DFT results

r2SCAN meta-GGA predicts that La2PAs (R-3m) has a lowest optical phonon at the zone centre (negative if imaginary) of 94.73 cm⁻¹, a mean linear thermal expansion coefficient at 300 K of 9.536 10⁻⁶/K, a thermal expansion coefficient across the c axis at 300 K of 10.14 10⁻⁶/K, a thermal expansion coefficient along the c axis at 300 K of 8.333 10⁻⁶/K, a mean Grüneisen parameter at 300 K of 1.507 and a heat capacity at constant pressure at 300 K of 96.92 J/(mol K).

r2SCAN meta-GGA predicts that beta-SnWO4 has a vibrational entropy (50 K) of 25.2 J/(mol K), a vibrational entropy (100 K) of 61.8 J/(mol K), a vibrational entropy (200 K) of 121.2 J/(mol K), a vibrational entropy (298 K) of 164.4 J/(mol K), a vibrational entropy (600 K) of 254.4 J/(mol K) and a vibrational entropy (1000 K) of 326.4 J/(mol K). In the lab, SnWO4 (phase not stated) shows a standard entropy of 151 J/(mol K) (298 K).

PBEsol+DMFT gives CaTiRhP2 (I-4m2) (on the lattice of CaMnRhP2) an electronic heat capacity coefficient γ of 16.785 mJ/(mol K²).

r2SCAN meta-GGA gives InGa14Al (Amm2) an energy above hull of 141 meV/atom, a cohesive energy of 2.72 eV/atom, a states at Fermi level of 0.35 per eV per atom, an unenhanced Sommerfeld coefficient of 13.4 mJ/(mol K²) and a density of 6.35 g/cm³.